Task: estimate the r2SCAN meta-GGA result for La2IrAl8 (P4/mmm).
Answer: states at the Fermi level 0.30 per eV per atom

Q: What does r2SCAN meta-GGA give for tetragonal Pd2AuZn5 (I4/mmm)?
A: The states at the Fermi level is 0.29 per eV per atom.

Q: What does r2SCAN meta-GGA give for CaYCu3 (Cmcm)?
A: The states at the Fermi level is 0.63 per eV per atom.

Q: What does r2SCAN meta-GGA give for tetragonal MoPd2Au (P4/mmm)?
A: The states at the Fermi level is 0.55 per eV per atom.

Q: What does r2SCAN meta-GGA give for monoclinic Mg8IrPt2 (C2/m)?
A: The states at the Fermi level is 0.34 per eV per atom.

Q: What does r2SCAN meta-GGA give for monoclinic BaNi3As2 (C2/m)?
A: The states at the Fermi level is 0.79 per eV per atom.

Task: estimate the r2SCAN meta-GGA result for hexagonal BaIrO3 (P63mc).
Answer: states at the Fermi level 0.49 per eV per atom

Task: estimate the r2SCAN meta-GGA result for orthorhombic SrIr2Zn3 (Cmcm).
Answer: states at the Fermi level 0.51 per eV per atom